DFT results

CaPtZnSi2 (space group I-4m2) by r2SCAN → ρλ product along the least favorable axis 16.0 ×10⁻¹⁶ Ω m²